First-principles data

tetragonal Al2ZnCu3 (P4/mmm); DFT-PBEsol; unit cell volume: 76.51 Å³; number of formula units Z: 1
tetragonal Fe2GdSb2 (I4/mmm); DFT-PBE; unit cell volume: 211.2 Å³; number of atoms in the cell: 10
Ho2SeS2 (C2); r2SCAN+rVV10; unit cell volume (Z = 4): 513.8 Å³
tetragonal HfAsBi (P4/nmm); mBEEF; unit cell volume: 139.5 Å³; number of formula units Z: 2